{"formula": "InAuCuRh", "sg": "Pmmm, orthorhombic", "xc": "DFT (r2SCAN)", "450 nm reflectance [%]": 48, "550 nm reflectance [%]": 49, "633 nm reflectance [%]": 51, "650 nm reflectance [%]": 52}
{"formula": "Ni3Sb2Te2", "sg": "C2/m, monoclinic", "xc": "DFT (r2SCAN)", "450 nm reflectance [%]": 51, "550 nm reflectance [%]": 58, "633 nm reflectance [%]": 64, "650 nm reflectance [%]": 65}
{"formula": "Ca2Ag3AuGa4", "sg": "P-4m2", "xc": "DFT (r2SCAN)", "450 nm reflectance [%]": 65, "550 nm reflectance [%]": 76, "633 nm reflectance [%]": 76, "650 nm reflectance [%]": 76}
{"formula": "FeMnSrP2", "sg": "I-4m2, tetragonal", "xc": "DFT (r2SCAN)", "450 nm reflectance [%]": 34, "550 nm reflectance [%]": 41, "633 nm reflectance [%]": 42, "650 nm reflectance [%]": 43}
{"formula": "Sn8IrSr2", "sg": "P4/mmm, tetragonal", "xc": "DFT (r2SCAN)", "450 nm reflectance [%]": 64, "550 nm reflectance [%]": 69, "633 nm reflectance [%]": 71, "650 nm reflectance [%]": 71}
{"formula": "WNi2Rh3", "sg": "Cmmm", "xc": "DFT (r2SCAN)", "450 nm reflectance [%]": 66, "550 nm reflectance [%]": 66, "633 nm reflectance [%]": 67, "650 nm reflectance [%]": 67}
{"formula": "Ti4SiC2Sb", "sg": "P-6m2, hexagonal", "xc": "DFT (r2SCAN)", "450 nm reflectance [%]": 41, "550 nm reflectance [%]": 50, "633 nm reflectance [%]": 49, "650 nm reflectance [%]": 49}
{"formula": "USiSe", "sg": "I4/mmm, tetragonal", "xc": "DFT (r2SCAN)", "450 nm reflectance [%]": 36, "550 nm reflectance [%]": 40, "633 nm reflectance [%]": 42, "650 nm reflectance [%]": 42}
{"formula": "Pt2Ca8Sb", "sg": "C2/m, monoclinic", "xc": "DFT (r2SCAN)", "450 nm reflectance [%]": 37, "550 nm reflectance [%]": 47, "633 nm reflectance [%]": 55, "650 nm reflectance [%]": 55}
{"formula": "AuPtPdSc", "sg": "I-4m2, tetragonal", "xc": "DFT (r2SCAN)", "450 nm reflectance [%]": 47, "550 nm reflectance [%]": 56, "633 nm reflectance [%]": 59, "650 nm reflectance [%]": 60}
{"formula": "Y8IrIn2", "sg": "C2/m", "xc": "DFT (r2SCAN)", "450 nm reflectance [%]": 45, "550 nm reflectance [%]": 53, "633 nm reflectance [%]": 55, "650 nm reflectance [%]": 55}
{"formula": "ZnZr8", "sg": "I4/mmm, tetragonal", "xc": "DFT (r2SCAN)", "450 nm reflectance [%]": 54, "550 nm reflectance [%]": 53, "633 nm reflectance [%]": 62, "650 nm reflectance [%]": 62}
{"formula": "Na2PtBr5", "sg": "Cmcm", "xc": "r2SCAN+rVV10", "450 nm reflectance [%]": 17, "550 nm reflectance [%]": 31, "633 nm reflectance [%]": 36, "650 nm reflectance [%]": 37}
{"formula": "HfZrRhZn", "sg": "P4mm", "xc": "DFT (r2SCAN)", "450 nm reflectance [%]": 48, "550 nm reflectance [%]": 54, "633 nm reflectance [%]": 55, "650 nm reflectance [%]": 54}
{"formula": "ZrTiNi2", "sg": "Amm2", "xc": "DFT (r2SCAN)", "450 nm reflectance [%]": 52, "550 nm reflectance [%]": 54, "633 nm reflectance [%]": 54, "650 nm reflectance [%]": 55}
{"formula": "Sr2PdSn6", "sg": "Amm2", "xc": "DFT (r2SCAN)", "450 nm reflectance [%]": 51, "550 nm reflectance [%]": 56, "633 nm reflectance [%]": 59, "650 nm reflectance [%]": 60}